DFT results

[r²SCAN, harmonic, at constant volume] titanium thallium carbide (Ti2TlC) [P63/mmc]: isochoric heat capacity at 298 K from r2SCAN harmonic lattice dynamics = 81.2 J/(mol K)